First-principles data

| formula | space group | theory | remark | result |
|---|---|---|---|---|
| Cu₂Sc₂O₅ | #33 | DFT-HSE06 | the magnetic order is undecided | net magnetization 0.00 μB/atom |
| Pd₂Si contact to CdSe(0001) | - | DFT-r2SCAN | - | interfacial energy σ 1.15 J m⁻² |